First-principles data

PBE+D3(BJ) run on Fe₂PBr (P4mm, tetragonal), free-standing 2D crystal, 1L finished: energy of cleavage = 0.5 J/m2
PET-OMAD-S+D3(BJ) (machine-learned potential) run on Zr2Se3S (Cm), sheet, 2 layers finished: energy of cleavage = 0.8 J/m2
PBE+D3(BJ) run on tungsten molybdenum sulfide (WMoS₄) (Cm, monoclinic), free-standing 2D crystal, 1L finished: energy of cleavage = 0.5 J/m2
vdW-DF run on 6H-CdI₂ (P3̄m1, trigonal), free-standing 2D crystal, 2L finished: energy of cleavage = 0.2 J/m2
DFT (LDA) run on C (Fmmm, orthorhombic), free-standing 2D crystal, 1L finished: energy of cleavage = 0.1 J/m2
rVV10 run on orthorhombic GeS (Pnma), sheet, 1 layer (remark: doubtful: the k-mesh, or the interpolation on it, may be too coarse) finished: energy of cleavage = 0.5 J/m2
r²SCAN+rVV10 run on zirconium tin sulfide (ZrSnS₄) (P2/m, monoclinic), free-standing 2D crystal, 3L finished: energy of cleavage = 0.3 J/m2
PBE+D3(BJ) run on CdI2-type PtSe₂, free-standing 2D crystal, 3L finished: energy of cleavage = 0.7 J/m2
PET-OMat-S+D3(BJ) (machine-learned potential) run on CNH6F (R3m), sheet, 3 layers finished: energy of cleavage = 0.4 J/m2
PBE+D3(BJ) run on HfTiS₂Se₂ (Pm, monoclinic), free-standing 2D crystal, 2L finished: energy of cleavage = 0.5 J/m2
DFT (LDA) run on 1T-TiSe₂, free-standing 2D crystal, 3L finished: energy of cleavage = 0.3 J/m2
PET-OMat-S+D3(BJ) (machine-learned potential) run on hafnium zirconium sulfide (HfZrS₄) (C2/m, monoclinic), free-standing 2D crystal, 2L finished: energy of cleavage = 0.4 J/m2
rev-vdW-DF2 run on PtSiSe₂TeS (Cm, monoclinic), free-standing 2D crystal, 1L finished: energy of cleavage = 0.4 J/m2
PBE+D3(BJ) run on BiSbSeTe2 (C2/m), sheet, 1 layer finished: energy of cleavage = 0.4 J/m2
PBE+D3(BJ) run on tungsten molybdenum telluride (WMoTe₄) (Cm, monoclinic), free-standing 2D crystal, 1L finished: energy of cleavage = 0.6 J/m2
PBE+D3(BJ) run on BiSbTe₃ (P2₁/m, monoclinic), free-standing 2D crystal, 2L finished: energy of cleavage = 0.5 J/m2